cesium gallium bismuth hydride (Cs2GaBiH2) [Imm2] was studied in r²SCAN+rVV10, where its net moment equals 0.0 μB/atom.
Co2Zn2O2TeSe [P3m1] (1/1 SL) was studied in PBEsol (remark: doubtful: the average over energy may be far from the value at the Fermi level itself, and can even change the other way), where its density of states within about 0.4 eV of the Fermi level equals 0.682 states/eV per atom.
the Mg-Hg-In-Sn compound Mg2HgIn2Sn [Pm] was studied in r²SCAN, where its calculated band gap equals 0.0 eV.
Li6WN4 (lithium nitridotungstate) [P4_2/nmc] was studied in r²SCAN, where its lattice thermal conductivity in its best direction at 300 K by the Boltzmann equation in r2SCAN equals 9.35 W/(m K), its free path beyond which half of the heat is carried at 300 K by the Boltzmann equation in r2SCAN equals 56.7 nm, its mean lattice thermal conductivity with one isotope of each element at 300 K by the Boltzmann equation in r2SCAN equals 9.51 W/(m K) and its share of the heat-carrying phonons' scattering that is by four-phonon collisions at 300 K by the Boltzmann equation in r2SCAN equals 4 %.
tantalum tungsten molybdenum silicide (Ta2WMoSi8) [Cmm2] was studied in PBE, where its lattice constant a equals 4.612 Å, its lattice constant b equals 8.025 Å, its lattice constant c equals 9.203 Å, its density equals 8.446 g/cm³, its mean distance to the nearest neighbour equals 2.645 Å and its shortest distance from Si to its first shell of neighbours equals 2.626 Å.
Within HSE06, potassium barium magnesium antimonide (KBa3MgSb3) [Pm] is found to have a calculated least direct gap of 1.38 eV and a density of 4.33 g/cm³.
CsNa2PS4 [I-42m] was studied in the Bethe-Salpeter equation (on r²SCAN's bands), where its total oscillator strength of the first bright exciton equals 0.23 per nm³, its height of the lowest singlet exciton above the lowest triplet equals 357.6 meV, its best-polarised oscillator strength of the first bright exciton equals 0.7 per nm³, its binding energy of the lowest singlet exciton by the Bethe-Salpeter equation equals 1.023 eV and its height of the first bright exciton above the lowest singlet equals 802 meV.
the Zr-In-Al compound Zr5In3Al [P6_3/mcm] was studied in r²SCAN, where its density equals 7.01 g/cm³, its cohesive energy equals 4.78 eV/atom and its states at Fermi level equals 0.859 per eV per atom.
Within PET-OMAD, anharmonic (SCPH) (on a structure that the potential relaxed and DFT didn't), Tl2ICl [Fm-3m] (temperature: 300) is found to have a lowest static frequency in the superlattice at 300 K by SCPH in a learned potential of 8 cm⁻¹, a static frequency of the softest mode that doubles the cell at 300 K by SCPH in a learned potential of 18 cm⁻¹, an anharmonicity σ at 300 K by SCPH in a learned potential of 0.58, a vibrational free energy at 300 K by SCPH in a learned potential of -116.7 meV per atom and a temperature from which it is stable by SCPH in a learned potential of 0.0 K.
the Ba-Au-In compound BaAuIn3 [I4mm] was studied in r²SCAN, where its density equals 8.09 g/cm³, its energy above competing phases equals -20 meV/atom, its cohesive energy equals 3.15 eV/atom and its states at Fermi level equals 0.39 per eV per atom.
Au3InSb2 [P-62m] was studied in r²SCAN+rVV10, where its net moment equals 0.0 μB/atom.
Sn2GeSi [P-4m2] (+2% uniaxial strain along [001]) was studied in r²SCAN, where its mean transverse strain equals -0.564 %.